Simulation summary

formula, symmetry, functional, result
Rb4O8I3Cl, "Imm2, orthorhombic", HSE06, volume of the unit cell 708.3 Å³; number of formula units Z 2
FeGaAl, I4mm, r²SCAN, volume of the unit cell 74.98 Å³; number of formula units Z 2
SrEuAu4Sn4, "P4mm, tetragonal", PBEsol, volume of the unit cell 241.8 Å³; number of formula units Z 1
YCo8O4(PO4)3F4, P1, r²SCAN+U, volume of the unit cell 365.1 Å³; number of atoms in the cell 32
PtNi3Cu2Al4, P3m1, PBEsol, volume of the unit cell 136.1 Å³; number of atoms in the cell 10
SrTbZn2Ga2, P-3m1, HISS, volume of the unit cell 136.2 Å³; number of atoms in the cell 6; volume per atom 22.70 Å³
CaPb3Se2S2, P4/mmm, PBEsol, volume of the unit cell (8 atoms) 211.1 Å³; volume per atom 26.39 Å³
2H delafossite CuGaO2, -, MACE-MPA-0 (machine-learned potential), volume of the unit cell (Z = 2) 91.81 Å³
Na3Sn2ClF6, "R-3c, rhombohedral", RPBE, volume of the unit cell (hexagonal axes) 1482 Å³; number of formula units Z 6; volume per atom 20.58 Å³
CaSrSn2O6, "P4/mmm, tetragonal", rigid-ion Morse (force field), volume of the unit cell 132.0 Å³; number of formula units Z 1
Ag2Bi2S3Se, "C2, monoclinic", r²SCAN, volume of the unit cell 377.5 Å³; number of formula units Z 2
HfTiN, "Cmmm, orthorhombic", PET-MAD-S 1.6 (machine-learned potential), volume of the unit cell 165.6 Å³; number of atoms in the cell 12